When orthorhombic Co5Rh [Amm2] is calculated with r²SCAN, the main component Vzz of the EFG tensor at Rh is 1.97 ×10²¹ V/m² and the (Vxx − Vyy)/Vzz at the Rh site is 0.20. We ran r2SCAN+rVV10 on tetragonal BaLa2S4 [I-42d] and found that its main component Vzz of the EFG tensor at Ba is 2.04 ×10²¹ V/m², its (Vxx − Vyy)/Vzz at the Ba site is 0.00, its Ba NQCC (absolute value) is 11.7 MHz, its highest nuclear quadrupole resonance frequency of barium is 5.83 MHz, its main component Vzz of the EFG tensor at La is 7.13 ×10²¹ V/m² and its (Vxx − Vyy)/Vzz at the La site is 0.98. We ran r²SCAN on rhombohedral RaTiF6 [R-3m] and found that its main component Vzz of the EFG tensor at Ra is 11.1 ×10²¹ V/m², its (Vxx − Vyy)/Vzz at the Ra site is 0.00, its main component Vzz of the EFG tensor at Ti is -1.41 ×10²¹ V/m², its (Vxx − Vyy)/Vzz at the Ti site is 0.00, its Ti NQCC (absolute value) is 8.44 MHz and its highest nuclear quadrupole resonance frequency of titanium is 1.81 MHz. We ran r²SCAN on tetragonal Ti2IrPdCu2In2 [P-4m2] and found that its main component Vzz of the EFG tensor at Ti is -1.90 ×10²¹ V/m², its (Vxx − Vyy)/Vzz at the Ti site is 0.85, its Ti NQCC (absolute value) is 11.4 MHz, its highest nuclear quadrupole resonance frequency of titanium is 2.24 MHz, its main component Vzz of the EFG tensor at Pd is -0.32 ×10²¹ V/m² and its (Vxx − Vyy)/Vzz at the Pd site is 0.00. We ran r2SCAN+rVV10 on AgAuTe [C2/m] and found that its main component Vzz of the EFG tensor at Ag is 6.37 ×10²¹ V/m², its (Vxx − Vyy)/Vzz at the Ag site is 0.68, its main component Vzz of the EFG tensor at Te is -15.7 ×10²¹ V/m² and its (Vxx − Vyy)/Vzz at the Te site is 0.58. We ran r²SCAN on orthorhombic Ba3Ca4Sn4 [Immm] and found that its main component Vzz of the EFG tensor at Ca is -1.18 ×10²¹ V/m², its (Vxx − Vyy)/Vzz at the Ca site is 0.73, its Ca NQCC (absolute value) is 1.16 MHz and its highest nuclear quadrupole resonance frequency of calcium is 0.236 MHz. When triclinic C4H32N2O20P4Zn [P-1] is calculated with r2SCAN+rVV10, the main component Vzz of the EFG tensor at N is 3.15 ×10²¹ V/m², the (Vxx − Vyy)/Vzz at the N site is 0.27, the N NQCC (absolute value) is 1.56 MHz, the highest nuclear quadrupole resonance frequency of nitrogen is 1.27 MHz, the main component Vzz of the EFG tensor at Zn is 2.91 ×10²¹ V/m² and the (Vxx − Vyy)/Vzz at the Zn site is 0.37. When tetragonal Mg5PdZn2 [I4/mcm] is calculated with r²SCAN, the main component Vzz of the EFG tensor at Pd is 1.22 ×10²¹ V/m², the (Vxx − Vyy)/Vzz at the Pd site is 0.00, the Pd NQCC (absolute value) is 19.5 MHz, the highest nuclear quadrupole resonance frequency of palladium is 5.84 MHz, the main component Vzz of the EFG tensor at Zn is -4.13 ×10²¹ V/m² and the (Vxx − Vyy)/Vzz at the Zn site is 0.01. We ran r2SCAN+rVV10 on orthorhombic CdTlSb [Pnma] and found that its main component Vzz of the EFG tensor at Cd is 3.70 ×10²¹ V/m², its (Vxx − Vyy)/Vzz at the Cd site is 0.47, its main component Vzz of the EFG tensor at Tl is 3.99 ×10²¹ V/m² and its (Vxx − Vyy)/Vzz at the Tl site is 0.76. We ran r²SCAN on orthorhombic La3InGe2 [Immm] and found that its main component Vzz of the EFG tensor at In is -21.6 ×10²¹ V/m², its (Vxx − Vyy)/Vzz at the In site is 0.11, its In NQCC (absolute value) is 403 MHz, its highest nuclear quadrupole resonance frequency of indium is 67.0 MHz, its main component Vzz of the EFG tensor at Ge is -5.64 ×10²¹ V/m² and its (Vxx − Vyy)/Vzz at the Ge site is 0.98. When tetragonal FeRh2Pt6 [P42/mnm] is calculated with r²SCAN, the main component Vzz of the EFG tensor at Fe is 0.53 ×10²¹ V/m², the main component Vzz of the EFG tensor at Rh is 1.32 ×10²¹ V/m² and the (Vxx − Vyy)/Vzz at the Rh site is 0.42. When C18H34B2FeN2 [P-1] is calculated with r2SCAN+rVV10, the main component Vzz of the EFG tensor at N is -5.35 ×10²¹ V/m², the (Vxx − Vyy)/Vzz at the N site is 0.08, the N NQCC (absolute value) is 2.65 MHz, the highest nuclear quadrupole resonance frequency of nitrogen is 2.03 MHz, the main component Vzz of the EFG tensor at Fe is 11.7 ×10²¹ V/m² and the (Vxx − Vyy)/Vzz at the Fe site is 0.05. We ran r²SCAN on tetragonal SrPt2ZnIn [I-4m2] and found that its main component Vzz of the EFG tensor at Sr is 6.77 ×10²¹ V/m², its (Vxx − Vyy)/Vzz at the Sr site is 0.00, its Sr NQCC (absolute value) is 49.9 MHz, its highest nuclear quadrupole resonance frequency of strontium is 8.32 MHz, its main component Vzz of the EFG tensor at Zn is 0.81 ×10²¹ V/m² and its (Vxx − Vyy)/Vzz at the Zn site is 0.00. We ran r²SCAN on Ti2CoPt9 [P4/mmm] and found that its main component Vzz of the EFG tensor at Ti is 0.37 ×10²¹ V/m², its (Vxx − Vyy)/Vzz at the Ti site is 0.08, its Ti NQCC (absolute value) is 2.22 MHz, its highest nuclear quadrupole resonance frequency of titanium is 0.476 MHz, its main component Vzz of the EFG tensor at Co is -2.83 ×10²¹ V/m² and its (Vxx − Vyy)/Vzz at the Co site is 0.81. We ran r²SCAN on rhombohedral Sc4PdCu2Ag [R-3m] and found that its main component Vzz of the EFG tensor at Pd is 1.17 ×10²¹ V/m², its (Vxx − Vyy)/Vzz at the Pd site is 0.00, its Pd NQCC (absolute value) is 18.6 MHz, its highest nuclear quadrupole resonance frequency of palladium is 5.58 MHz, its main component Vzz of the EFG tensor at Cu is -0.01 ×10²¹ V/m² and its main component Vzz of the EFG tensor at Ag is -1.38 ×10²¹ V/m². We ran r²SCAN on KAc(SeO3)2 [R-3] and found that its main component Vzz of the EFG tensor at K is -1.84 ×10²¹ V/m², its (Vxx − Vyy)/Vzz at the K site is 0.00, its K NQCC (absolute value) is 2.69 MHz, its highest nuclear quadrupole resonance frequency of potassium is 1.34 MHz, its main component Vzz of the EFG tensor at Ac is -3.07 ×10²¹ V/m² and its (Vxx − Vyy)/Vzz at the Ac site is 0.00.